Computed values

compound  space group  functional  remark  result
ZnGaTe2I  C222_1  r²SCAN+rVV10  -  unit cell volume (20 atoms) 630.8 Å³
Ti2CrIr  Fm-3m  LAK  doubtful  unit cell volume 240.3 Å³; number of formula units Z 4
D023 ZrAl3  I4/mmm  PET-OMat-S (machine-learned potential)  -  unit cell volume (16 atoms) 279.3 Å³
Hf2PtZn  Amm2  r2SCAN  -  unit cell volume (Z = 2) 147.0 Å³
Zr8Ni21  P-1  r2SCAN  -  unit cell volume 384.8 Å³; number of atoms in the cell 29
LaRuGe  P4/nmm  PBE  -  unit cell volume 134.2 Å³; number of atoms in the cell 6
Ga2Al4P5As  Cm  PET-OMAD-S+D3(BJ) (machine-learned potential)  -  unit cell volume 484.6 Å³; number of formula units Z 2
Pb2Lu2O5  P4/mmm  MACE-MPA-0 (machine-learned potential)  -  unit cell volume 147.4 Å³; number of atoms in the cell 9
Ta2Nb2AsP7  P1  r2SCAN  -  unit cell volume 195.5 Å³; number of atoms in the cell 12; volume per atom 16.29 Å³
Ba2Ca2SbTe2Cl  I4/mmm  PBEsol  -  unit cell volume (Z = 2) 577.6 Å³; volume per atom 36.10 Å³
Mn3CoNi2Sb3  P3m1  r2SCAN  -  unit cell volume 151.7 Å³; number of formula units Z 1; volume per atom 16.86 Å³
LaPt4NiGa2  R-3m  PBEsol  -  unit cell volume (hexagonal axes, 24 atoms) 405.2 Å³
Cu2ZnI4  I-42m  r²SCAN+rVV10  -  unit cell volume 423.9 Å³; number of formula units Z 2
Ni2AgSn  Fm-3m  PET-OMat-S (machine-learned potential)  -  unit cell volume (Z = 4) 235.3 Å³; volume per atom 14.71 Å³
YPt2Sn  Fm-3m  LAK  -  unit cell volume 325.5 Å³; number of formula units Z 4
V2CrP6  P6/mmm  PBEsol  -  unit cell volume 111.6 Å³; number of formula units Z 1
La2CdPtO6  R-3  HSE06  -  unit cell volume (hexagonal axes) 412.2 Å³; number of formula units Z 3; volume per atom 13.74 Å³
NbSTe  Imma  MACE-MPA-0 (machine-learned potential)  -  unit cell volume (Z = 4) 279.4 Å³; volume per atom 23.28 Å³
CaLi2S2  P-3m1  rev-vdW-DF2  -  unit cell volume 91.62 Å³; number of atoms in the cell 5
TlGaCl6  R-3  r2SCAN  -  unit cell volume (hexagonal axes, Z = 3) 571.4 Å³
Be2SnZn2Te5  Imm2  optB88-vdW  -  unit cell volume 572.8 Å³; number of formula units Z 2
NaSnBr3  Cmc21  r²SCAN+rVV10  -  unit cell volume (Z = 4) 631.6 Å³
NaDySe2  R-3m  r2SCAN  -  unit cell volume (hexagonal axes, 12 atoms) 308.0 Å³
Ti2V3N5  P-6m2  SevenNet-l3i5 (machine-learned potential)  -  unit cell volume 92.09 Å³; number of atoms in the cell 10
Y4Ni2Ru2Ga  Cm  MACE-MPA-0 (machine-learned potential)  -  unit cell volume (Z = 2) 367.0 Å³
Li2SrSe2  P-3m1  PET-MAD-S 1.6 (machine-learned potential)  -  unit cell volume (5 atoms) 116.2 Å³
V2W10N13  Pmm2  r2SCAN  -  unit cell volume 274.5 Å³; number of formula units Z 1
NiHgPb4  I422  PET-OMat-S (machine-learned potential)  -  unit cell volume 315.8 Å³; number of atoms in the cell 12
LaPd2PtAuAg  Cm  BEEF-vdW  -  unit cell volume 238.1 Å³; number of atoms in the cell 12
Bi2Se3  R-3  PBEsol  -  unit cell volume (hexagonal axes) 941.3 Å³; number of formula units Z 6
MgCd2Zn3O6  P31m  r²SCAN+D3(BJ)  -  unit cell volume (Z = 1) 156.4 Å³; volume per atom 13.03 Å³
RbScOSe  Pmm2  r2SCAN  -  unit cell volume (Z = 1) 107.3 Å³; volume per atom 26.81 Å³